monoclinic intermetallic La<sub>3</sub>Ir<sub>4</sub>Zn<sub>7</sub> in C2/m | r2SCAN meta-GGA | absorption cross section per particle volume (C<sub>abs</sub>/V) for a small sphere immersed in water, 400 to 700 nm 15 μm²/μm³ | absorption cross section per particle volume (C<sub>abs</sub>/V) for a small sphere immersed in water, 700 to 1350 nm 4.6 μm²/μm³
cubic intermetallic RhPt<sub>3</sub> in Pm-3m | r2SCAN meta-GGA | absorption cross section per particle volume (C<sub>abs</sub>/V) for a small sphere immersed in water, 400 to 700 nm 9.7 μm²/μm³ | absorption cross section per particle volume (C<sub>abs</sub>/V) for a small sphere immersed in water, 700 to 1350 nm 2.0 μm²/μm³
hexagonal Zr<sub>3</sub>NiCuAuAl<sub>3</sub> in P-6 | r2SCAN meta-GGA | absorption cross section per particle volume (C<sub>abs</sub>/V) for a small sphere immersed in water, 400 to 700 nm 15 μm²/μm³ | absorption cross section per particle volume (C<sub>abs</sub>/V) for a small sphere immersed in water, 700 to 1350 nm 4.8 μm²/μm³
tetragonal intermetallic La<sub>5</sub>Pd<sub>2</sub>Al in I4/mcm | r2SCAN meta-GGA | absorption cross section per particle volume (C<sub>abs</sub>/V) for a small sphere immersed in water, 400 to 700 nm 23 μm²/μm³ | absorption cross section per particle volume (C<sub>abs</sub>/V) for a small sphere immersed in water, 700 to 1350 nm 4.3 μm²/μm³
orthorhombic magnesium aluminum boride MgAlB<sub>4</sub> in Immm | r2SCAN meta-GGA | absorption cross section per particle volume (C<sub>abs</sub>/V) for a small sphere immersed in water, 400 to 700 nm 32 μm²/μm³ | absorption cross section per particle volume (C<sub>abs</sub>/V) for a small sphere immersed in water, 700 to 1350 nm 8.0 μm²/μm³
tetragonal CrGeON in P4/mmm | r2SCAN meta-GGA | absorption cross section per particle volume (C<sub>abs</sub>/V) for a small sphere immersed in water, 400 to 700 nm 33 μm²/μm³ | absorption cross section per particle volume (C<sub>abs</sub>/V) for a small sphere immersed in water, 700 to 1350 nm 4.0 μm²/μm³
orthorhombic intermetallic NbMoRhIr in Pmmm | r2SCAN meta-GGA | absorption cross section per particle volume (C<sub>abs</sub>/V) for a small sphere immersed in water, 400 to 700 nm 8.0 μm²/μm³ | absorption cross section per particle volume (C<sub>abs</sub>/V) for a small sphere immersed in water, 700 to 1350 nm 4.6 μm²/μm³
rhombohedral intermetallic Sc<sub>4</sub>RhPdCu<sub>2</sub> in R-3m | r2SCAN meta-GGA | absorption cross section per particle volume (C<sub>abs</sub>/V) for a small sphere immersed in water, 400 to 700 nm 26 μm²/μm³ | absorption cross section per particle volume (C<sub>abs</sub>/V) for a small sphere immersed in water, 700 to 1350 nm 7.6 μm²/μm³